[GFN1-xTB (tight binding)] 24R-silicon carbide in R3m, rhombohedral: unit cell volume (hexagonal axes) = 541.6 Å³, number of formula units Z = 24
[PBE0] Th2Si(P2O7)3 in P21/m: unit cell volume (60 atoms) = 932.4 Å³
[r2SCAN] MgTi4Co5 in P4/mmm: unit cell volume (Z = 1) = 134.5 Å³
[HSE06] CaFe2O4-type BaLa2O4: unit cell volume (28 atoms) = 500.6 Å³
[r2SCAN] tetragonal IrNb2Pt5 in I4/mmm, tetragonal: unit cell volume (16 atoms) = 248.5 Å³, volume per atom = 15.53 Å³
[PBE] rhombohedral sodium bismuth sulfide in R-3m, rhombohedral: unit cell volume (hexagonal axes) = 296.4 Å³, number of formula units Z = 3, volume per atom = 24.70 Å³
[r²SCAN+U] CaMnTeO6 in P312: unit cell volume = 111.7 Å³, number of formula units Z = 1
[r²SCAN+rVV10] orthorhombic BaIn2Sb4 in Pnma, orthorhombic: unit cell volume (28 atoms) = 911.7 Å³
[AM05] orthorhombic B2BeC2 in Pnnm, orthorhombic: unit cell volume = 73.35 Å³, number of atoms in the cell = 10
[r²SCAN0] hexagonal chromium gallium carbide in P6_3/mmc, hexagonal: unit cell volume (Z = 2) = 100.6 Å³
[r2SCAN] GaAl2BN4 in I-42m: unit cell volume = 149.6 Å³, number of atoms in the cell = 16, volume per atom = 9.353 Å³
[r²SCAN+rVV10] monoclinic dibenzotetrathiafulvalene in P2/c, monoclinic: unit cell volume (Z = 2) = 625.6 Å³
[r²SCANh] K2PtBi2 in Cmcm: unit cell volume (20 atoms) = 671.4 Å³
[MACE-MPA-0 (machine-learned potential)] orthorhombic Cd3Mg2S2Te3 in Imm2, orthorhombic: unit cell volume = 628.1 Å³, number of formula units Z = 2
[SevenNet-l3i5 (machine-learned potential)] tetragonal BaCoP2Pt in I-4m2, tetragonal: unit cell volume (10 atoms) = 197.5 Å³
[r2SCAN] orthorhombic GaIn4Sb5 in Imm2, orthorhombic: unit cell volume = 677.5 Å³, number of formula units Z = 2, volume per atom = 33.88 Å³
[LDA] CuAu-ordered copper indium sulfide: unit cell volume (4 atoms) = 81.57 Å³
[r²SCAN+rVV10] Hg2SnSe4 in I-4: unit cell volume = 393.7 Å³, number of atoms in the cell = 14
[optB88-vdW] fluorite-type lead fluoride: unit cell volume (Z = 4) = 218.5 Å³
[PET-OMAD-S (machine-learned potential)] hexagonal CdI2Mg in P6_3/mmc, hexagonal: unit cell volume = 303.8 Å³, number of formula units Z = 2
[r2SCAN] NiAs-type chromium antimonide: unit cell volume (Z = 2) = 84.55 Å³
[r2SCAN] tetragonal CrGe4Ni15 in P4/mmm, tetragonal: unit cell volume (20 atoms) = 220.0 Å³, volume per atom = 11.00 Å³
[PBEsol] monoclinic Au2CdSeSnTe3 in Cm, monoclinic: unit cell volume (16 atoms) = 496.3 Å³
[PBEsol] tetragonal N4Ta3W3 in P4mm, tetragonal: unit cell volume (Z = 1) = 114.7 Å³
[r2SCAN] rhombohedral Lu2Ni9Zn8 in R-3m, rhombohedral: unit cell volume (hexagonal axes, Z = 3) = 757.5 Å³
[PBEsol] tetragonal NbNiV2 in P4/mmm, tetragonal: unit cell volume (4 atoms) = 54.27 Å³, volume per atom = 13.57 Å³
[r2SCAN] Cr2Ir in Cmcm: unit cell volume (12 atoms) = 150.4 Å³
[r²SCAN+rVV10] triclinic C14H20CoN18S2 in P-1, triclinic: unit cell volume = 566.5 Å³, number of formula units Z = 1
[r2SCAN] cubic CrIrMnV in F-43m, cubic: unit cell volume = 217.9 Å³, number of formula units Z = 4, volume per atom = 13.62 Å³
[r²SCAN+rVV10] orthorhombic AgCsRb2S2 in Pnnm, orthorhombic: unit cell volume = 402.8 Å³, number of atoms in the cell = 12
[r²SCAN+D3] monoclinic BaO12Sm2Ti4 in Pm, monoclinic: unit cell volume (Z = 9) = 2066 Å³
[SevenNet-l3i5 (machine-learned potential)] Hf2TiO6 in Immm: unit cell volume (Z = 2) = 187.2 Å³